DFT results

formula; space group; system; measured; method; remark; result
PtSi2; Pnnm; -; -; PBEsol + SOC; -; "superconducting gap 0.033 meV; London penetration depth 60 nm; coherence length 2300 nm; Sommerfeld coefficient with phonon enhancement 3.4 mJ/(K² mol of formula units); states of both spins at Fermi level 0.35 per eV per atom; plasma energy 3.9 eV"
orthorhombic NaO₃; Imm2, orthorhombic; -; -; r2SCAN and HSE06; -; "strongest infrared line 890 cm-1; strongest infrared line's intensity 570 km/mol; total infrared intensity 844 km/mol; highest polar longitudinal frequency 1101 cm-1"
tetragonal ordered Ta₀.₅Nb₀.₅Ru₂Ni; I4/mmm, tetragonal; -; -; r²SCAN; -; lowest optical phonon at the zone centre (negative if imaginary) 85.49 cm⁻¹
Pd2CoNiSb8; P-1; -; -; r²SCAN; -; "density 8.316 g/cm³; mean distance to the nearest neighbour 2.566 Å; lattice constant a 6.347 Å; lattice constant b 6.404 Å; lattice constant c 6.411 Å; mean distance from Ni to its 6 nearest neighbours 2.598 Å"
NiSc2SnO6; R3; -; -; r2SCAN+U; -; "theoretical least direct gap 3.92 eV; theoretical band gap with spin-orbit coupling 3.87 eV"
rhombohedral Bi₁₀Ba₈O₂₇; R3̄, rhombohedral; -; -; r²SCAN; -; bulk modulus 102 GPa
orthorhombic AuLaCaSSe₂; Cmcm, orthorhombic; under 6 GPa pressure; -; GGA-PBEsol; -; theoretical band gap 1.1 eV
La4SnCBi; Cmcm; -; -; r²SCAN; -; "nearest neighbours (La–C) 2.41 Å; nearest neighbours (La–Sn) 3.26 Å; nearest neighbours (La–Bi) 3.44 Å"
hexagonal ordered Ti₂Ga₀.₅Al₀.₅N; P6̄m2, hexagonal; -; -; GGA-PBEsol; -; "lattice constant a 2.972 Å; lattice constant c 13.36 Å; density 5.138 g/cm³; mean distance to the nearest neighbour 2.244 Å"
tetragonal WTi₂; I4/mmm, tetragonal; -; -; EAM (force field); without LO-TO splitting; highest zone-center phonon frequency 277 cm⁻¹
orthorhombic BaSe₃; P2₁2₁2, orthorhombic; -; -; r2SCAN+rVV10; -; "elastic constant (C44) 18.6 GPa; elastic constant (C55) 14.5 GPa; elastic constant (C66) 18.1 GPa"
Ag3AlGa2O6; C2/m; -; -; MACE-MPA-0 (machine-learned potential); without LO-TO splitting; highest zone-center phonon frequency 620 cm⁻¹
tetragonal AlPd₅Nb; P4/mmm, tetragonal; -; -; r²SCAN; -; "wavelength (dip in reflectance) 460 nm; reflectance (dip in reflectance) 61 %"
V5NiPt4; P4/mmm; -; -; r²SCAN; -; "mean Bader basin volume (V) 10.0 Å³; mean Bader basin volume (Ni) 14.3 Å³; mean Bader basin volume (Pt) 18.4 Å³"
Na3SbO3; I-43m; Ce on Na's site, in the growth that favours it most; -; r2SCAN with HSE06 band edges; -; formation energy with Fermi level in mid gap 2.89 eV
ZnSb2F8; C2/m; -; -; r2SCAN+U, scaled to measurement; -; energy of Mn²⁺'s emission from r2SCAN+U 2.10 eV
monoclinic WO3; P21/c; Gd on W's site, site 4e at 0.03 0.03 0.28; -; HSE; 4f levels left out; "transition level above valence band (+1/0) 1.08 eV; transition level below conduction band (+1/0) 1.82 eV"
Tl4InI5; I4/m; -; -; r²SCAN; -; r2SCAN gap without the coupling 1.93 eV
orthorhombic ScOCl; Pmmn, orthorhombic; -; -; r2SCAN+rVV10; -; "electrons per atom (filled shells, Sc 3d) 1.2; band centre from the valence band top (filled shells, Sc 3d) -2.23 eV; electrons per atom (filled shells, O 2p) 5.0; band centre from the valence band top (filled shells, O 2p) -2.14 eV; electrons per atom (filled shells, Cl 3p) 5.4; band centre from the valence band top (filled shells, Cl 3p) -1.02 eV"
rhombohedral GaRh₂NiSc₄; R3̄m, rhombohedral; -; -; r²SCAN; -; "states at the Fermi level per eV per atom of its element (Sc 3d) 0.40; states at the Fermi level per eV per atom of its element (Ni 3d) 0.64; states at the Fermi level per eV per atom of its element (Rh 4d) 0.41; states at the Fermi level per eV per atom of its element (Ga 4s) 0.053; states at the Fermi level per eV per atom of its element (Ga 4p) 0.48"
cubic ZrBaO₃; -; (110) in-plane biaxial strain of -3%; unstrained ZrBaO3 (cubic perovskite, Pm-3m): smallest direct gap = 5.3 eV (Γ-Γ); HISS; -; "theoretical smallest direct gap 5.598 eV; hole mass (harmonic mean over directions) 1.168 m_e"
cubic Rh₂ZnO₄; Fd3̄m, cubic; Cl dopant on an O site; -; HSE; -; "transition level above valence band (+1/0) 2.27 eV; transition level below conduction band (+1/0) 0.63 eV; transition level above valence band (0/-1) 2.90 eV; transition level below conduction band (0/-1) 0.00 eV"
monoclinic Y₆TeSe₃S₂; C2/m, monoclinic; -; -; HSE; -; theoretical band gap 0.0 eV
VFe2Ir5; Fmm2; -; -; r²SCAN; -; "field gradient Vzz (V) -2.21 ×10²¹ V/m²; field gradient's asymmetry (V) 0.90; quadrupole coupling size (V) 2.78 MHz; highest NQR line (V) 0.544 MHz; field gradient Vzz (Fe) 3.18 ×10²¹ V/m²; field gradient's asymmetry (Fe) 0.40"